{"compound": "tetragonal ErBi2O4I", "space_group": "P4/mmm, #123", "system": "at 600 K", "method": "r²SCAN", "frequency below which heat is carried (50%) [cm-1]": 65, "frequency below which heat is carried (90%) [cm-1]": 315}